Simulation summary

With DFT-r2SCAN, we obtain for MgBe6C2N2 [R-3m, No. 166] a G-modulus of 204 GPa and a Young's modulus E of 457 GPa.